First-principles data

| compound | symmetry | functional | Ce³⁺ emission bandwidth at room temperature (each of the two bands) [meV] |
|---|---|---|---|
| BaSrMgSi2O7 | P21 | a calculation of Ce³⁺'s light (r2SCAN+U ΔSCF and a learned potential's force constants) | 165 |